Simulation summary

BaNpO₄(OH)·H₂O [P-1, no. 2] / DFT-r2SCAN / bulk modulus B: 48 GPa
yttrium platinum antimonide YPt₉Sb₂ [P4/mmm, no. 123] / DFT-r2SCAN / bulk modulus B: 201 GPa
Y₃Ag₂Al₇ intermetallic [R-3m, no. 166] / DFT-r2SCAN / bulk modulus B: 92 GPa
Ba₂Mg₃In₂ intermetallic [C2/m, no. 12] / DFT-r2SCAN / bulk modulus B: 28 GPa
yttrium scandium carbide Y₃ScC₂ [C2/m, no. 12] / r2SCAN+rVV10 / bulk modulus B: 68 GPa
cesium mercury scandium fluoride CsHgScF₆ [P312, no. 149] / PET-MAD-S 1.6 (machine-learned potential) / bulk modulus B: 27 GPa
Pd₃Al intermetallic [Pm-3m, no. 221] / EAM (force field) / bulk modulus B: 153 GPa
skutterudite Ru₄EuP₁₂ / DFT-r2SCAN / bulk modulus B: 170 GPa